According to r2SCAN, BiGa2Al(BO3)4 in C2 has a peak electromechanical coupling k² of the shear thickness mode of 3.1 %, a thin-film piezo coefficient e31f (max.) of 0.79 C/m² and a maximum harvesting FOM (e_31,f)²/(ε_0ε_r) of 5.8 GPa. According to r²SCAN+DMFT at 600 K with a fixed double counting, C8MnTi15 in No. 160 (double counting: fixed, bands: r2scan, kelvin: 600) has a magnetic-ion contribution to the states at the poorer edge of the DMFT gap (0 if there is no gap or a wide band sets it) of 0.00 %. According to r2SCAN, B12ClCs3H12 in No. 166 has a m_e* (DOS) of 0.44 m0, an effective density of states in the conduction band at 300 K of 7.2e+18 cm^-3, a gap to the next-higher conduction band of 0.36 eV, an effective mass (holes) of 3.7 m0, a density-of-states mass m_d* for holes of 14 m0 and an effective density of states at the valence band edge at 300 K of 1.3e+21 cm^-3. According to LAK, AsCsPRu2 in No. 63 (remark: doubtful: it includes the strain energy of another functional's geometry) has a mixing enthalpy with respect to I4/mmm CsRu2As2 and I4/mmm CsRu2P2 of -6.898 meV per atom.